Computed values

Task: estimate the HSE result for the O_i-C_Si associate in quartz (SiO2) [P3221, no. 154] (remark: the host may rearrange around C_Si–O_i(+2)).
Answer: total spin moment for q = +2 2 μB

Task: estimate the r²SCAN result for Sc2Co5NiB2 [P4/mbm, no. 127].
Answer: magnitude of e²qQ/h at the Ni site 13.0 MHz, highest-frequency Ni NQR line 6.48 MHz, EFG tensor eigenvalue V_zz for B 0.19 ×10²¹ V/m², (V_xx − V_yy)/V_zz at the B site 0.09, magnitude of e²qQ/h at the B site 0.184 MHz and highest-frequency B NQR line 0.092 MHz

Task: estimate the r²SCAN result for BaYZn4 [P6/mmm, no. 191].
Answer: C11 98.3 GPa, C12 41.3 GPa, C13 19.0 GPa, C33 81.0 GPa and C44 0.2 GPa

Task: estimate the HSE result for BaCuSn3 [I4mm, no. 107] ((100) in-plane biaxial strain of +1%, no out-of-plane cell relaxation).
Answer: lowest q = 0 optical phonon frequency ν_opt (minus sign if imaginary) 62.52 cm⁻¹